crystal & space group & system & functional & remark & result & observed \\
\hline
monoclinic Li₃MnO₈P₂ & C2/c, monoclinic & - & r2SCAN+U & - & magnetization 0.34 T & - \\
Ta5Nb4Sn2 & P-1 & - & r2SCAN & - & resistivity × MFP, worst axis 25.0 ×10⁻¹⁶ Ω m² & - \\
Sr3Ti2ZrO9 & P-3m1 & -2.4% biaxial strain in the (0001) plane & PBEsol & - & minimum optical phonon frequency ω_min at the Γ point (imaginary modes negative) -66.61 cm^-1; average ε∞ 5.609; n_avg (long-wavelength limit, mean over directions) 2.368; optical anisotropy Δn (ne − no) 0.030 & - \\
tetragonal KNaNdO₅Ta & P4/nmm, tetragonal & holes & r2SCAN+SOC & - & peak thermoelectric power factor per relaxation time at 300 K 6.3 ×10¹⁰ W/(m K² s); peak thermoelectric power factor per relaxation time at 600 K 13 ×10¹⁰ W/(m K² s); peak thermoelectric power factor per relaxation time at 900 K 20 ×10¹⁰ W/(m K² s) & - \\
orthorhombic CuHfRhZr & Amm2, orthorhombic & - & r2SCAN & - & real relative permittivity (n² − k²) at 633 nm -2.4; dielectric loss factor ε″ at 633 nm wavelength 18 & - \\
tetragonal AsHfRh₅ & P4/mmm, tetragonal & - & r2SCAN & - & As 4p orbital occupancy per atom 3.4; occupied As 4p band centre relative to EF -4.93 eV & - \\
monoclinic MgPS₂Se & C2/m, monoclinic & S vacancy & HSE06 & - & ε(0/+1) − Ev 0.29 eV; donor ionization energy (0/+1) 3.16 eV; acceptor ionization energy (−1/0) 3.16 eV; Ec − ε(−1/0) 0.29 eV; ε(−2/−1) − Ev 3.28 eV; Ec − ε(−2/−1) 0.17 eV & - \\
MgMnV(PO4)2F2 & P-1 & at 600 K & r2SCAN+U & - & 50% thermal conductivity accumulation frequency 88 cm^-1; 90% thermal conductivity accumulation frequency 318 cm^-1 & - \\
cubic Bi₄Ca₁₂N₃P & Im3̄m, cubic & - & HSE06 & - & calculated Eg^SOC 0.52 eV & - \\
rhombohedral BaGeF₆ (barium hexafluorogermanate) & R3̄m, rhombohedral & As replacing Ge, under the most favorable growth conditions for the defect & r2SCAN with HSE06 band edges & - & defect formation energy E^f for a mid-gap Fermi level -0.09 eV & - \\
MnFe2Si & Fm-3m & - & LDA & - & density of states within about 0.2 eV of the Fermi energy 1.035 states/eV per atom; average vF 1.333 10⁵ m/s; spin polarization near the Fermi level 95.37 %; maximum spin magnetic moment on a single atom 2.274 Bohr magnetons & - \\
monoclinic O₄PPbRb & P2₁/m, monoclinic & - & r2SCAN & - & heat of formation -2.2 eV atom⁻¹ & - \\
SrCoPdO6 & P-31m & -1% uniaxial strain along [0001] & PBEsol & doubtful & energy relative to the unstrained structure 0.410 meV per atom & - \\
Ca2Ir2In3Ga & Cm & - & r2SCAN & - & C_abs/V of a small sphere in water (400–700 nm) 19 μm²/μm³; C_abs/V of a small sphere in water (700–1350 nm) 6.3 μm²/μm³ & - \\
WFe4Pt5 & P4/mmm & neutral Pt vacancy, site 2h at 0.5 0.5 0.3, Pt-rich & r2SCAN & - & formation energy before relaxation 2.48 eV; change in total magnetization 0.2 Bohr magnetons & - \\
orthorhombic KLiTe₃Th & Cmcm, orthorhombic & - & r2SCAN+SOC & - & spin splitting of the valence band 0.00 meV; α (VB spin splitting) 0.00 eV Å; CB spin splitting 0.00 meV; spin-splitting parameter α of the conduction band 0.00 eV Å & - \\
Sc2Cu2P3 & C2/m & - & r2SCAN & - & C_abs/V of a small sphere in water (400–700 nm) 13 μm²/μm³; C_abs/V of a small sphere in water (700–1350 nm) 3.9 μm²/μm³ & - \\
tetragonal O₆Rh₂W & P4₂/mnm, tetragonal & holes & r2SCAN+SOC & The undoped crystal's own electrons and holes change the coefficient by 10 μV/K or more up to 10²⁰ per cm³ at 300 K, up to 10²¹ at 600 K and up to 10²¹ at 900 K, and the second set's often at heavier doping and lower temperature too. Those values, of which some even have their sign reversed, hang on the gap, and on giving electrons and holes the same relaxation time. r2SCAN usually makes a gap too narrow. HSE06 gives these bands a gap of 1.21 eV & thermoelectric power at 300 K and a carrier density of 1e+18 cm⁻³ -21 uV/K; thermoelectric power at 300 K and a carrier density of 1e+19 cm⁻³ 3 uV/K; thermoelectric power at 300 K and a carrier density of 1e+20 cm⁻³ 190 uV/K; thermoelectric power at 300 K and a carrier density of 1e+21 cm⁻³ 148 uV/K & - \\
orthorhombic S₂Sc₂Te(011) surface & Immm, orthorhombic & - & r2SCAN+rVV10 & - & VBM depth below vacuum 5.8 eV & - \\
1T-hafnium diselenide & - & ε_[0001] = +1.5%, uniaxial & r2SCAN+D3(BJ) & - & average electron effective mass 0.48 m_0 & - \\
rhombohedral Br₈In₅Mn & R3m, rhombohedral & - & r2SCAN+U+rVV10 & - & average Bader volume of Mn 14.8 Å^3; average Bader volume of In 29.1 Å^3; average Bader volume of Br 40.1 Å^3 & - \\
orthorhombic GdMn₁₂ & Imm2, orthorhombic & - & r2SCAN & - & ⟨q_Bader⟩(Gd) 1.48 e; ⟨q_Bader⟩(Mn) -0.12 e & - \\
glassy Al₀.₅₈La₀.₃₆B₀.₀₆O₀.₇₆₆N₀.₄₉ & - & - & r2SCAN with HSE06's shift & a learned potential made the glass & calculated Tauc gap 4.002 eV; optical constant n at 633 nm 2.043 & - \\
In0.25Ga0.75As0.75Sb0.25/Al0.75Ga0.25As0.375Sb0.625 on InP(001) & - & - & HSE06+SOC & - & band offset CBM(Al₀.₇₅Ga₀.₂₅As₀.₃₇₅Sb₀.₆₂₅) − CBM(In₀.₂₅Ga₀.₇₅As₀.₇₅Sb₀.₂₅) 0.784 eV; band offset VBM(In₀.₂₅Ga₀.₇₅As₀.₇₅Sb₀.₂₅) − VBM(Al₀.₇₅Ga₀.₂₅As₀.₃₇₅Sb₀.₆₂₅) 0.0912 eV; calculated energy gap of In₀.₂₅Ga₀.₇₅As₀.₇₅Sb₀.₂₅ 0.534 eV; calculated energy gap of Al₀.₇₅Ga₀.₂₅As₀.₃₇₅Sb₀.₆₂₅ 1.41 eV & - \\
Cs3(CN)2Cl & P-3m1 & - & HSE06 & - & calculated Eg^dir 6.26 eV & - \\
monoclinic Ba₂F₈Hf & Cm, monoclinic & - & r2SCAN & - & B/G 1.99; longitudinal sound velocity 3.90 km/s; shear sound velocity 2.14 km/s; mean sound velocity vm 2.39 km/s; Debye temperature TD 286 K; minimal lattice thermal conductivity (k_min) 0.73 W/(m K) & - \\
rhombohedral K₃LiS₈Zr₃ & R3̄m, rhombohedral & - & r2SCAN shifted to the HSE06 gap & - & calculated absorption threshold measured from the band-gap energy 0.12 eV; direct absorption onset at α = 10 μm⁻¹ 3.03 eV; linear absorption coefficient (direct transitions, 589 nm) 7.1 per μm; maximum theoretical PV efficiency for a 0.5-micrometer-thick absorber (direct absorption only) 22.4 % & - \\
film of cubic AlAs (100) on cubic GaAs (100), lattice match 2 & - & - & r2SCAN+rVV10 & - & band offset VBM(AlAs) − VBM(GaAs) -0.55 eV & the interface of GaAs with AlAs: valence band offset 0.5 eV (in size) \\
orthorhombic PtSi (101)/orthorhombic Ag₂SiO₃ (010) & - & - & r2SCAN+rVV10 & this method failed a lab check: work of separation & interface separation energy 2.00 J/m^2 & - \\
orthorhombic SrSnO₃ (strontium stannate) & Cmcm, orthorhombic & Cl replacing O, Wyckoff position 8f (0, 0.37, 0.55), at the chemical potential limit most favorable to the defect & r2SCAN with HSE06 band edges & further charges may be stable & defect formation energy E^f for a mid-gap Fermi level 1.48 eV & - \\
monoclinic MgMoO₄ (magnesium molybdate) & C2/c, monoclinic & - & rVV10 & doubtful & directionally averaged hole effective mass (harmonic mean) 1.450 m_0 & - \\
cubic SrY₂O₄ (strontium yttrium oxide) & Fd3̄m, cubic & electrons in the conduction band & HSE06+SOC & - & thermoelectric power at 600 K and a carrier density of 1e+18 cm⁻³ -483 uV/K; thermoelectric power at 600 K and a carrier density of 1e+19 cm⁻³ -288 uV/K; thermoelectric power at 600 K and a carrier density of 1e+20 cm⁻³ -118 uV/K & - \\